Crystal  Space group  Method  ΔE_hull [meV/atom]  E_coh [eV per atom]  Electronic density of states at the Fermi level N(E_F) [per eV per atom]  Bare Sommerfeld coefficient [mJ/(mol K²)]  ρ [g/cm^3]  Formation energy with SOC [eV per atom]
AuGeBi  C2  r2SCAN+rVV10  87  3.39  0.13  0.93  10.32  0.101